Computed values

Q: What does rev-vdW-DF2 give for FePSe4 in C2/m?
A: The electronic DOS in a window of about ±0.2 eV centered on the Fermi energy is 0.455 states/eV per atom, the degree of spin polarisation around EF is -62.99 % and the largest local magnetic moment (spin contribution) is 0.945 Bohr magnetons.

Task: estimate the r²SCAN+rVV10 result for amorphous TiO₂-ZrO₂-La₂O₃ (35.2 mol% ZrO₂ and 9.9 mol% La₂O₃, balance TiO₂) (remark: a learned potential made the glass; this method failed its lab check; its conductivities tend to be low).
Answer: thermal conductivity (Allen-Feldman, 100 K) 0.453 W m-1 K-1, thermal conductivity (Allen-Feldman, 150 K) 0.653 W m-1 K-1, thermal conductivity (Allen-Feldman, 200 K) 0.799 W m-1 K-1, thermal conductivity (Allen-Feldman, 250 K) 0.904 W m-1 K-1, thermal conductivity (Allen-Feldman, 400 K) 1.07 W m-1 K-1 and thermal conductivity (Allen-Feldman, 500 K) 1.12 W m-1 K-1

Q: What does DSH give for Zn₄HgSeTe₄ in Cm (+1.5% (001) biaxial strain, out-of-plane dimension fixed)?
A: The calculated energy band gap is 1.52 eV.

Q: What does DFT (r2SCAN) give for Bi₂MoZr₆ in P6̄2m?
A: The first-neighbor distance r(Zr–Mo) is 2.69 Å and the first-neighbor distance r(Zr–Bi) is 3.08 Å.